formula; symmetry; system; method; remark; result
Hf4ZrCo5; P4/mmm; -; HSE06 hybrid DFT; doubtful; "electronic density of states near the Fermi level (within about 0.2 eV) 0.290 states/eV per atom; spin polarization ratio near the Fermi energy 64.06 %"
IrCuAl2; Cmme; -1.6% uniaxial strain along [010]; DFT (PBEsol); -; "electronic density of states near the Fermi level (within about 0.2 eV) 0.086 states/eV per atom; E_strained − E_unstrained 3.248 meV atom⁻¹; stress along the uniaxial loading direction (positive for tension) -4.933 GPa"
β-niobium subcarbide; P-31m; (10-10) facet, 10.9 Å film; DFT (PBEsol); -; electronic density of states near the Fermi level (within about 0.2 eV) 0.608 states/eV per atom
B19 MoRh; Pmma; (100) facet, 13.1 Å film; r2SCAN meta-GGA; -; electronic density of states near the Fermi level (within about 0.2 eV) 0.776 states/eV per atom
Ru3PtAl4; R-3m; +1.5% biaxial strain in the (0001) plane; BLYP; doubtful: the average over energy may be far from the value at the Fermi level itself, and can even change the other way; electronic density of states near the Fermi level (within about 0.2 eV) 0.337 states/eV per atom
NCl; Fm-3m; -; DFT-LDA; -; "electronic density of states near the Fermi level (within about 0.2 eV) 0.554 states/eV per atom; average Fermi velocity 11.55 10⁵ m/s"
RePd6Au2; C2/m; +1% biaxial strain in the (010) plane; AM05; -; electronic density of states near the Fermi level (within about 0.2 eV) 1.150 states/eV per atom
dhcp palladium; -; -; MS2; doubtful; electronic density of states near the Fermi level (within about 0.2 eV) 2.049 states/eV per atom
LaScPt2Zn; I-4m2; on the lattice of SrScPt2Zn; BEEF-vdW; -; electronic density of states near the Fermi level (within about 0.2 eV) 0.809 states/eV per atom
δ′-niobium mononitride; P6_3/mmc; -; DFT-LDA; -; "electronic density of states near the Fermi level (within about 0.2 eV) 0.201 states/eV per atom; average Fermi velocity 4.866 10⁵ m/s"
SrAg4Ge3; P4/mmm; -; HSE12s+SOC; -; electronic density of states near the Fermi level (within about 0.2 eV) 0.314 states/eV per atom
Sc2NO; C2/c; (110) facet, 9.5 Å film; r2SCAN+rVV10; -; electronic density of states near the Fermi level (within about 0.2 eV) 0.311 states/eV per atom